- MgCePt₂P₂ (P3̄m1, trigonal): DFT (LDA) E_f -1.04 eV atom⁻¹
- FeRu2Rh9 (P4/mmm): r2SCAN + SOC μ_orb of Ru (spins ∥ b) 0.001 Bohr magnetons